Simulation summary

[hybrid DFT (HSE06)] Sr₆YCr(BO₃)₆ (R3̄, no. 148): volume of the unit cell (hexagonal axes, Z = 3) = 1184 Å³